Rb2ZrTe3 in P21/c was studied in r2SCAN meta-GGA, where its B_0 equals 16 GPa.
LaCo₃O₆ in C2/m was studied in r2SCAN+U, where its Pugh's ratio B/G equals 2.01, its longitudinal speed of sound equals 6.77 km/s, its v_t equals 3.70 km/s, its average sound speed v_avg equals 4.13 km/s, its Θ_D equals 543 K and its minimum lattice contribution to the thermal conductivity equals 1.5 W m-1 K-1.
Fe₇Co₅PtNi in P4mm was studied in DFT (PBEsol), where its density of states within about 0.4 eV of the Fermi energy equals 0.952 states/eV per atom, its spin polarization P close to the Fermi level equals -61.69 % and its maximum spin magnetic moment on a single atom equals 2.778 μ_B.
La₆RuRh₂Ir in R3 was studied in r2SCAN meta-GGA, where its first-neighbor distance r(La–Ru) equals 2.83 Å, its first-neighbor distance r(La–Rh) equals 2.87 Å and its first-neighbor distance r(La–Ir) equals 2.90 Å.
Ba2Au12Ga7 in P-3 was studied in r2SCAN meta-GGA, where its plasma frequency equals 3.64 eV, its square root of the mean-square Fermi velocity equals 5.12 ×10⁵ m/s, its ρ_0 × λ equals 20.5 ×10⁻¹⁶ Ω m², its lowest free-carrier plasma energy equals 3.31 eV, its maximum plasma frequency equals 4.22 eV and its best-axis ρλ equals 16.0 ×10⁻¹⁶ Ω m².
Within r2SCAN shifted to the HSE06 gap, AcGeSbO₆ in P-31c is found to have a refractive index in the long-wavelength limit of 1.85, an ion-clamped dielectric constant of 3.42, a RI at 589 nm of 1.87, a zero-frequency electronic birefringence Δn(0) of 0.015, a birefringence value (Δn) at λ = 589 nm of 0.016 and a reciprocal dispersive power of 51.
Y2RhSi3 in P6/mmm was studied in r2SCAN meta-GGA, where its cell volume per atom equals 19.2 Å3/atom.
R-3c GaF₃(0001)/R-3c TeO₃(0001), coincidence cell 3 was studied in r2SCAN+rVV10, where its shortest interatomic distance across the interface equals 1.83 Å.
Within r2SCAN meta-GGA, HfZrTiIr in Imm2 is found to have a magnitude of e²qQ/h at the Zr site of 38.4 MHz, a highest NQR transition frequency for Zr of 11.5 MHz, a Ti-site V_zz of 2.66 ×10²¹ V/m², an EFG asymmetry parameter η at the Ti site of 0.56, a magnitude of e²qQ/h at the Ti site of 15.9 MHz and a highest NQR transition frequency for Ti of 3.29 MHz.
Rh₂SnAs in P2₁/c was studied in r2SCAN meta-GGA, where its density of states at the Fermi level with spin-orbit coupling equals 0.18 per eV per atom.
MgCoBO₄ in Pnma was studied in r2SCAN meta-GGA, where its hull distance equals 0.0 meV per atom, its cohesion energy equals 5.75 eV/atom and its mass density equals 4.35 g cm⁻³.
LiCa₂Mg₁₂Ni₄AlO₂₀ in P-1 was studied in r2SCAN+U+rVV10, where its B_0 equals 169 GPa.